Formula  Symmetry  Theory  ⟨d_NN⟩ (Pt site, 10-fold coordination) [Å]
PtPd3Ge4  No. 6  r2SCAN  2.741